At the PBEsol level, Cd4BeTe5 in No. 160 shows a frequency of the lowest Γ-point optical mode (negative values denote imaginary frequencies) of 21.63 1/cm. At the PET-OMat-S (machine-learned potential) level, Mo5Al2C3 in No. 166 shows a frequency of the lowest Γ-point optical mode (negative values denote imaginary frequencies) of 63.10 1/cm. According to LDA, Cu2PbTe3 in No. 44 has a frequency of the lowest Γ-point optical mode (negative values denote imaginary frequencies) of 39.12 1/cm. According to PBEsol, AgAuAl2O4 in No. 187 (at a pressure of 5 GPa) has a frequency of the lowest Γ-point optical mode (negative values denote imaginary frequencies) of 57.14 1/cm, a mean κ_lat (T = 300 K) of 46.04 W/(m·K), a lattice thermal conductivity perpendicular to the c axis at 300 K of 53.94 W/(m·K), a lattice thermal conductivity parallel to c (300 K) of 30.25 W/(m·K) and a Tr(κL)/3 at 300 K with zero isotopic mass variance of 46.37 W/(m·K).